| Crystal | Space group | Theory | Result |
|---|---|---|---|
| tetragonal Ca2Pd2Pt4P | I4/mmm, No. 139 | DFT-r2SCAN | perceptual lightness L* 76; redness (a*) 2; yellowness (b*) -2; CIE 1976 a,b chroma 2 |
| SrMg3Au3 | P63/m | DFT-r2SCAN | perceptual lightness L* 89; redness (a*) -2; yellowness (b*) 7; CIE 1976 a,b chroma 7 |
| tetragonal La2Pd3ZnSi4 | P-4m2, No. 115 | DFT-r2SCAN | perceptual lightness L* 75; redness (a*) 0.00; yellowness (b*) 4; CIE 1976 a,b chroma 4 |
| tetragonal Pt5Au | P4/mmm, No. 123 | DFT-r2SCAN | perceptual lightness L* 88; redness (a*) 0.00; yellowness (b*) 5; CIE 1976 a,b chroma 5 |
| orthorhombic La2Ag3Ga5 | Ibam, No. 72 | DFT-r2SCAN | perceptual lightness L* 78; redness (a*) 0.00; yellowness (b*) 3; CIE 1976 a,b chroma 3 |
| rhombohedral Ca2Cu17 | R-3m, No. 166 | DFT-r2SCAN | perceptual lightness L* 82; redness (a*) 5; yellowness (b*) 3; CIE 1976 a,b chroma 6 |
| hexagonal Ho5Ir3 | P63/mcm, No. 193 | DFT-r2SCAN | perceptual lightness L* 78; redness (a*) 4; yellowness (b*) 1; CIE 1976 a,b chroma 4 |
| rhombohedral Y2Ir3Al | R-3m, No. 166 | DFT-r2SCAN | perceptual lightness L* 77; redness (a*) 0.00; yellowness (b*) -2; CIE 1976 a,b chroma 2 |
| tetragonal Ni2RhInB | P4/mmm, No. 123 | DFT-r2SCAN | perceptual lightness L* 76; redness (a*) -3; yellowness (b*) 8; CIE 1976 a,b chroma 9 |
| tetragonal Y5Ru2Rh | I4/mcm, No. 140 | DFT-r2SCAN | perceptual lightness L* 78; redness (a*) 2; yellowness (b*) -2; CIE 1976 a,b chroma 2 |
| hexagonal ScTiSnC | P63mc, No. 186 | DFT-r2SCAN | perceptual lightness L* 77; redness (a*) 1; yellowness (b*) 5; CIE 1976 a,b chroma 5 |
| A15 V3Au | Pm-3n, No. 223 | DFT-r2SCAN | perceptual lightness L* 83; redness (a*) -1; yellowness (b*) 2; CIE 1976 a,b chroma 2 |
| ThCr2Si2-type TbIr2Si2 | - | DFT-r2SCAN | perceptual lightness L* 74; redness (a*) 4; yellowness (b*) 3 |
| tetragonal Sc3Ga2 | I4/mcm, No. 140 | DFT-r2SCAN | perceptual lightness L* 77; redness (a*) 3; yellowness (b*) 5; CIE 1976 a,b chroma 6 |
| monoclinic Y6P3TeS2 | C2/m, No. 12 | DFT-r2SCAN | perceptual lightness L* 48; redness (a*) -9; yellowness (b*) -14; CIE 1976 a,b chroma 17 |
| rhombohedral Sc3S2 | R-3m, No. 166 | DFT-r2SCAN | perceptual lightness L* 76; redness (a*) 4; yellowness (b*) 19; CIE 1976 a,b chroma 19 |